crystal	space group	method	result
ZnSb2	I41/amd	r²SCAN+rVV10	unit-cell volume (12 atoms) 358.6 Å³
CuPt-ordered InGaAs2	-	MACE-MPA-0 (machine-learned potential)	volume of the unit cell (hexagonal axes, 12 atoms) 321.9 Å³
InTe	Immm	SG4	unit cell volume 229.5 Å³; number of formula units Z 4
K2Ti2O5	C2/m	DFT-r2SCAN	cell volume 280.3 Å³; number of atoms in the cell 18